According to DFT-r2SCAN, La6AgGa5 (space group Immm) has a reflectivity at 450 nm of 58 %, a reflectivity at 550 nm of 61 %, a reflectivity at 633 nm of 60 % and a reflectivity at 650 nm of 60 %.
At the r2SCAN+rVV10 level, BaAgAs (space group P6_3/mmc) shows a ΔE(VB1–VB2) of 0.00 eV.
According to DFT-HSE06, BaCr5Se8 (space group C2/m) has a calculated bandgap Eg for a single spin orientation of 1.65 eV.
According to DFT-r2SCAN, La2Pt6Si (space group P-3m1) has an incompressibility of 158 GPa.
At the DFT-r2SCAN level, Fe2CoPt6 (space group Fmmm) shows an elastic tensor component C44 of 96.4 GPa, an elastic tensor component C55 of 151 GPa and an elastic tensor component C66 of 103 GPa.
At the r2SCAN+rVV10 level, Cs3ScPu2Te6 (space group C2/m) shows a modulus of the Pu atomic spin moment with SO coupling of 4.79 Bohr magnetons.
According to DFT-r2SCAN, K2Al(SO4)F3 (space group Pbcn) (T = 300 K) has a median group velocity vg of the heat carriers in the most thermally resistive direction of 2.0 km/s and a median lifetime of phonons carrying heat along the worst-conducting direction of 3.3 ps.
According to PBEsol+U, Co4Nb2O9 (space group P-3c1) (crystal structure from r2SCAN with D4 dispersion) (remark: on the structure from r²SCAN+D4) has an ε∞ of 6.24.